Simulation summary

LDA predicts that C15 ZrCr2 in Fd-3m has a unit cell volume (24 atoms) of 340.8 Å³.